Calculations on Co2EuB2 (I4/mmm, tetragonal) with r2SCAN yield a total magnetic moment of 0.00 μB/formula unit.